Formula  Symmetry  Case  Theory  Remark  Result
Sc<sub>4</sub>SeS<sub>5</sub>  No. 12  F-on-Se substitution  DD-RSH-CAM  -  trap level E<sub>t</sub> − E<sub>v</sub> (0/+) 1.26 eV; donor ionization energy (0/+) 0.02 eV
wurtzstannite ZnCu<sub>2</sub>GeS<sub>4</sub>  -  Li-on-Zn substitution  HSE  -  acceptor ionization energy (−/0) 0.09 eV; trap depth E<sub>c</sub> − E<sub>t</sub> (−/0) 1.68 eV
CdCN<sub>2</sub>  No. 166  S-on-N substitution  r²SCAN with HSE06 band edges  -  trap level E<sub>t</sub> − E<sub>v</sub> (−/+) 2.17 eV; trap depth E<sub>c</sub> − E<sub>t</sub> (−/+) 1.46 eV
Cd<sub>3</sub>MgSe<sub>4</sub>  No. 215  Se antisite on the Cd site  HSE  -  trap level E<sub>t</sub> − E<sub>v</sub> (2−/−) 1.95 eV; trap depth E<sub>c</sub> − E<sub>t</sub> (2−/−) 0.08 eV
C<sub>8</sub>H<sub>14</sub>ClGaN<sub>6</sub>S<sub>2</sub>  No. 2  N vacancy, Wyckoff site 2i, x = 0.2, y = 0.93, z = 0.91  HSE  -  trap level E<sub>t</sub> − E<sub>v</sub> (0/+) 0.61 eV; donor ionization energy (0/+) 1.66 eV
Cu2CdGeTeS3  Cm  N on Te's site  DD-RSH-CAM  -  acceptor ionization energy (−/0) 0.05 eV; trap depth E<sub>c</sub> − E<sub>t</sub> (−/0) 1.47 eV
PdBaTeO<sub>6</sub>  No. 149  Ba vacancy  HSE  -  trap level E<sub>t</sub> − E<sub>v</sub> (2−/−) 0.76 eV; trap depth E<sub>c</sub> − E<sub>t</sub> (2−/−) 2.56 eV
Ga<sub>2</sub>CaO<sub>4</sub>  No. 33  Ca antisite on the Ga site, Wyckoff position 4a (0.15, 0.24, 0.35)  HSE  -  trap level E<sub>t</sub> − E<sub>v</sub> (2+/3+) 1.15 eV; trap depth E<sub>c</sub> − E<sub>t</sub> (2+/3+) 3.72 eV
SnHgAg<sub>2</sub>Te<sub>3</sub>S  No. 8  La-on-Hg substitution  r²SCAN+rVV10 with HSE06 band edges  -  trap level E<sub>t</sub> − E<sub>v</sub> (0/+) 0.55 eV; donor ionization energy (0/+) 0.01 eV
Zn2Sn2As3N  C2  interstitial H  r²SCAN with HSE06 band edges  -  trap level E<sub>t</sub> − E<sub>v</sub> (0/+) 0.28 eV; donor ionization energy (0/+) 0.00 eV
Mg<sub>4</sub>Te<sub>3</sub>S  No. 31  S self-interstitial  r²SCAN+rVV10 with HSE06 band edges  -  trap level E<sub>t</sub> − E<sub>v</sub> (0/+) 0.66 eV; donor ionization energy (0/+) 2.68 eV; acceptor ionization energy (−/0) 2.04 eV; trap depth E<sub>c</sub> − E<sub>t</sub> (−/0) 1.29 eV; trap level E<sub>t</sub> − E<sub>v</sub> (2−/−) 2.11 eV; trap depth E<sub>c</sub> − E<sub>t</sub> (2−/−) 1.22 eV
orthorhombic Mo<sub>3</sub>Lu<sub>2</sub>O<sub>12</sub>  -  F-on-O substitution, on the 8d position, fractional coordinates 0.24, 0.32, 0.48  r²SCAN with HSE06 band edges  further charges may be stable  trap level E<sub>t</sub> − E<sub>v</sub> (0/+) 4.07 eV; donor ionization energy (0/+) 1.41 eV
Nb<sub>2</sub>MgBa<sub>3</sub>O<sub>9</sub>  No. 164  Ba vacancy, Wyckoff position 2d (1/3, 2/3, 0.33)  r²SCAN with HSE06 band edges  -  trap level E<sub>t</sub> − E<sub>v</sub> (+/2+) 0.36 eV; trap depth E<sub>c</sub> − E<sub>t</sub> (+/2+) 3.91 eV; trap level E<sub>t</sub> − E<sub>v</sub> (2−/−) 0.75 eV; trap depth E<sub>c</sub> − E<sub>t</sub> (2−/−) 3.52 eV
CdBeTe2  I-42d  Cd on Te's site  r²SCAN+rVV10 with HSE06 band edges  -  trap level E<sub>t</sub> − E<sub>v</sub> (2−/−) 2.35 eV; trap depth E<sub>c</sub> − E<sub>t</sub> (2−/−) 0.38 eV
K2NiF4-type ZrBa<sub>2</sub>O<sub>4</sub>  -  Tm-on-Ba substitution  HSE  further charges may be stable; 4f levels left out  trap level E<sub>t</sub> − E<sub>v</sub> (0/+) 4.60 eV; donor ionization energy (0/+) 0.00 eV
WCu<sub>2</sub>O<sub>4</sub>  No. 2  O vacancy, Wyckoff site 2i, x = 0.49, y = 0.45, z = 0.66  HSE  further charges may be stable  trap level E<sub>t</sub> − E<sub>v</sub> (0/+) 1.03 eV; donor ionization energy (0/+) 1.31 eV
ottemannite Sn<sub>2</sub>S<sub>3</sub>  -  Cl-on-S substitution, Wyckoff 4c, x = 0.28, y = 0.25, z = 0.71  HSE  further charges may be stable  trap level E<sub>t</sub> − E<sub>v</sub> (−/+) 1.00 eV; trap depth E<sub>c</sub> − E<sub>t</sub> (−/+) 0.33 eV
Ga3AlN4  Cm  N on Al's site  DD-RSH-CAM  -  trap level E<sub>t</sub> − E<sub>v</sub> (2−/−) 4.21 eV; trap depth E<sub>c</sub> − E<sub>t</sub> (2−/−) 0.06 eV
ZnMgS<sub>2</sub>  No. 115  Mg vacancy  r²SCAN with HSE06 band edges  further charges may be stable  trap level E<sub>t</sub> − E<sub>v</sub> (2+/3+) 0.12 eV; trap depth E<sub>c</sub> − E<sub>t</sub> (2+/3+) 3.68 eV; trap level E<sub>t</sub> − E<sub>v</sub> (0/2+) 0.93 eV; trap depth E<sub>c</sub> − E<sub>t</sub> (0/2+) 2.88 eV; trap level E<sub>t</sub> − E<sub>v</sub> (2−/−) 1.98 eV; trap depth E<sub>c</sub> − E<sub>t</sub> (2−/−) 1.83 eV
Sn<sub>3</sub>GeO<sub>8</sub>  No. 71  Cl-on-O substitution, site multiplicity 4, Wyckoff letter h, frac. coords 0 0.2 0.5  HSE  -  trap level E<sub>t</sub> − E<sub>v</sub> (0/+) 2.87 eV; donor ionization energy (0/+) 0.02 eV
sillimanite (Al<sub>2</sub>SiO<sub>5</sub>)  -  Al antisite on the Si site  HSE  -  acceptor ionization energy (−/0) 1.50 eV; trap depth E<sub>c</sub> − E<sub>t</sub> (−/0) 5.57 eV
tetragonal scheelite VBiO<sub>4</sub>  -  vanadium vacancy  HSE  -  trap level E<sub>t</sub> − E<sub>v</sub> (2+/3+) 0.41 eV; trap depth E<sub>c</sub> − E<sub>t</sub> (2+/3+) 2.88 eV; trap level E<sub>t</sub> − E<sub>v</sub> (5−/−) 1.60 eV; trap depth E<sub>c</sub> − E<sub>t</sub> (5−/−) 1.69 eV
MoWS<sub>4</sub>  No. 164  N-on-S substitution, Wyckoff position 2d (1/3, 2/3, 0.94)  r²SCAN+rVV10 with HSE06 band edges  -  acceptor ionization energy (−/0) 0.47 eV; trap depth E<sub>c</sub> − E<sub>t</sub> (−/0) 0.88 eV
magnesite (MgCO3)  R-3c  Li on Mg's site  r²SCAN with HSE06 band edges  further charges may be stable  acceptor ionization energy (−/0) 1.87 eV; trap depth E<sub>c</sub> − E<sub>t</sub> (−/0) 5.29 eV